DFT results

Q: What does r2SCAN give for Sr3Cr2O8 [R-3m]?
A: The calculated band gap in the semiconducting spin channel is 3.48 eV.